| formula | symmetry | method | remark | result |
|---|---|---|---|---|
| F6 In2 Ti1 | P-3m1 | r²SCAN+U | has imaginary modes | most imaginary phonon frequency -32 cm-1; highest phonon frequency 626 cm-1; highest longitudinal phonon frequency at gamma 626 cm-1 |
| La2 O4 Zn1 | C2/m | DFT (r2SCAN) | has imaginary modes | most imaginary phonon frequency -60 cm-1; highest phonon frequency 718 cm-1; highest longitudinal phonon frequency at gamma 718 cm-1 |
| Ba1 O3 Ti1 | P63/mmc | DFT (r2SCAN) | has imaginary modes | most imaginary phonon frequency -133 cm-1; highest phonon frequency 771 cm-1 |
| Ba1 Cr2 O8 Sr2 | C2 | r²SCAN+U | has imaginary modes | most imaginary phonon frequency -76 cm-1; highest phonon frequency 914 cm-1; highest longitudinal phonon frequency at gamma 898 cm-1 |